AlMg₂Li₃Y₃La₃ (Imm2, No. 44) / MACE-MPA-0 (machine-learned potential) / conventional cell volume 666.5 Å³ / number of atoms in the cell 24
Sn₂Cu₃Ag₃ (P6̄m2, No. 187) / MACE-MPA-0 (machine-learned potential) / unit cell volume 136.6 Å³ / number of atoms in the cell 8 / volume per atom 17.07 Å³
IrV₃GeSi₃ (R3, No. 146) / N12 / unit cell volume (hexagonal axes, 24 atoms) 317.0 Å³
rock-salt SrSe / GGA-PBE / volume of the unit cell (Z = 4) 250.2 Å³
NiTi₃S₆ (R3̄, No. 148) / GFN1-xTB (tight binding) (remark: doubtful: it relaxed to a cell whose proportions differ from the given one's by over 8%) / volume of the unit cell (hexagonal axes, 30 atoms) 511.5 Å³
TbSCl (P4/nmm, No. 129) / PBEsol+U / unit cell volume (6 atoms) 123.3 Å³ / volume per atom 20.54 Å³
MnRb₂F₄ (I4/mmm, No. 139) / r²SCAN / cell volume (14 atoms) 246.6 Å³
BeCd₃Se₄ (I4̄2m, No. 121) / r²SCAN+rVV10 / cell volume V (16 atoms) 400.3 Å³ / volume per atom 25.02 Å³